First-principles data

* Ag3CrF8 (space group C222): r²SCAN+U volume of the conventional unit cell 390.2 Å³, number of formula units Z 2
* Cd2SeS (space group C2/m): r²SCAN unit cell volume 346.3 Å³, number of atoms in the cell 16
* Mg4ZnO5 (space group C2/m): r²SCAN volume of the conventional unit cell 186.6 Å³, number of formula units Z 2
* Ba3Tb2P4S16 (space group Pbcn): vdW-DF2 volume of the unit cell (100 atoms) 2713 Å³